Cs3AgPo (No. 176) by r2SCAN+rVV10 -> average volume per atom 49.0 Å3/atom
C7H24NNaO5S2 (No. 2) by r2SCAN+rVV10 -> electron effective mass along an axis tilted 2 degrees from [110] 0.91 m_e, electron effective mass along an axis tilted 17 degrees from [1−10] 3.2 m_e
Ba2ThS6 (P42/nmc) by r2SCAN+rVV10 -> average on-site harmonic force constant for barium 62 N/m, average on-site harmonic force constant for thorium 211 N/m, average on-site harmonic force constant for sulfur 113 N/m
Ba2AlNbO6 (No. 225), constrained to the Ba2AlBiO6 lattice by SevenNet-0 (machine-learned potential) (remark: without LO-TO splitting) -> ω_max(Γ) 665 1/cm